r²SCAN predicts that Ca₅Ir₃O₁₂ (calcium iridium oxide) [#189] (remark: may be too low, without LO-TO splitting) has a highest phonon frequency ω_max of 672 cm-1.
r²SCAN predicts that the La-Ag-Au compound LaAgAu [#187] has a minimum Ag–Au interatomic distance of 2.75 angstrom and a minimum La–Au interatomic distance of 3.33 angstrom.
r2SCAN with HSE06 band edges predicts that F on O's site in BaCa(CO3)2 [P321] (site 6g at 0.18 0.65 0.18) has a transition level (+1/-1) above E_v of 3.07 eV and a transition level (+1/-1) below E_c of 3.03 eV.
r2SCAN with HSE06 band edges predicts that N on O's site in KGeO(PO4) [Pna21] (site 4a at 0.11 0.81 0.53) has a zero-phonon line for electron capture in charge state 0 of 3.15 eV, a Franck–Condon relaxation energy on electron trapping by the 0 charge state of 1.47 eV, a mean phonon energy E_ph for capture of an electron by the 0 charge state of 84 meV, a lower limit of the Huang-Rhys parameter for electron capture at q = 0 of 17.6, a classical electron capture barrier ΔE_b (initial charge 0) of 0.48 eV and a peak photon energy emitted if electron capture by the 0 charge state is radiative of 1.68 eV.
isotropic Eliashberg theory in r2SCAN gives Nb₃GaC₂ (niobium gallium carbide) [#194] a r2SCAN-based isotropic Migdal–Eliashberg critical temperature corrected for spin-orbit interaction where applicable of 3.0 K.
r2SCAN with HSE06 band edges gives an oxygen vacancy defect in barium zinc niobate [#164] (6i site at (0.17, 0.83, 0.68)) (remark: further charges may be stable) a ZPL energy for hole capture by the +1 charge state of 3.63 eV.
HSE06 predicts that Mg₂Hf₃Zr₂O₁₂ (magnesium hafnium zirconium oxide) [#2] has a computed minimum direct band gap of 5.99 eV.
r²SCAN gives the Hf-In-Al compound Hf₄InAl [#12] a Hf 5d contribution to N(E_F) in states per eV per Hf atom of 0.52, an In 5s contribution to N(E_F) in states per eV per In atom of 0.020, an In 5p contribution to N(E_F) in states per eV per In atom of 0.21 and an Al 3p contribution to N(E_F) in states per eV per Al atom of 0.24.